Simulation summary

When triclinic BiTiSiO₅ (space group P1) is calculated with r²SCAN+U+rVV10, the volumetric mass density is 5.63 g/cm3, the energy above the convex hull of competing phases is 79 meV per atom and the electronic DOS g(EF) is 0.02 per eV per atom.